| compound | symmetry | system | theory | remark | result |
|---|---|---|---|---|---|
| Sc2HfSe4 | Cmmm, #65 | - | DFT (r2SCAN) | - | volume-normalized absorption cross section of a small nanosphere in water (400–700 nm) 10 μm²/μm³; volume-normalized absorption cross section of a small nanosphere in water (700–1350 nm) 22 μm²/μm³ |
| Yb4Ge3Si | Pmm2, #25 | - | DFT (r2SCAN) | - | principal EFG component V_zz at the Si site -3.79 ×10²¹ V/m²; Si quadrupolar asymmetry parameter η_Q 0.70 |
| tetragonal zircon BiVO4 | I41/amd | +1.2% biaxial strain in the (001) plane | DFT (PBEsol) | doubtful | m_e* 1.37 m_e |
| InBrCl2 | P-1, #2 | - | r²SCAN+rVV10 | - | avg. Bader charge (In) 1.67 e; avg. Bader charge (Br) -0.49 e; avg. Bader charge (Cl) -0.59 e |